ordered Hf0.5Ti0.5As0.5Sb0.5 in #156 (ordered P3m1 structure with 38% unlike-atom pairs) was studied in HSE (remark: doubtful: it includes the strain energy of another functional's geometry), where its energy relative to the P63mc order equals -114.6 meV/atom.